Calculated properties

HfTi$_3$P$_4$ in Pm-3m by PET-OMAD-S (machine-learned potential) => cell volume V 125.7 Å³, number of formula units Z 1, volume per atom 15.71 Å³
Y$_4$Fe$_3$C$_3$ in Pm-3n by r²SCAN => cell volume V (20 atoms) 377.4 Å³
VRuRhPt in Pmmm by r²SCAN => cell volume V 55.00 Å³, number of formula units Z 1, volume per atom 13.75 Å³
diyttrium carbide electride in R-3m by PET-OMAD-S (machine-learned potential) => cell volume V (hexagonal axes) 200.1 Å³, number of atoms in the cell 9
W$_3$NbC$_4$ in Amm2 by BEEF-vdW => cell volume V 172.8 Å³, number of formula units Z 2
C15 ZrZn2 in Fd-3m by r²SCAN => cell volume V (Z = 8) 395.4 Å³, volume per atom 16.47 Å³
InPd2SbBi in C2/m by optB88-vdW => cell volume V 477.4 Å³, number of formula units Z 4
CaPbTi$_2$O$_6$ in Pmm2 by MACE-MPA-0 (machine-learned potential) (remark: doubtful: it relaxed to a cell whose proportions differ from the given one's by over 8%) => cell volume V 138.0 Å³, number of formula units Z 1